DFT results

Ga2BAs3 in P3m1
functional: PBE
volume of the conventional unit cell: 122.5 Å³
number of formula units Z: 1

Ra11VO13 in Pm
functional: r2SCAN+U
volume of the conventional unit cell: 551.2 Å³
number of formula units Z: 1